First-principles data

r2SCAN meta-GGA predicts that monoclinic V3O2Te4 (C2/m) (remark: the magnetic order is undecided) has a magnetic moment of 5.50 μB/formula unit.